Computed values

Within r²SCAN, Nb6RuAu (Pm-3) is found to have an unscreened Drude plasma energy of 3.12 eV, a plasmonic figure of merit −ε′/ε″ at 633 nm of 0.29, an absorptance averaged over the solar spectrum in the opaque limit of 32 %, a T_vis of a 10 nm film of 12 % and an average interband dielectric loss factor ε″ over the 800–2500 nm band of 71.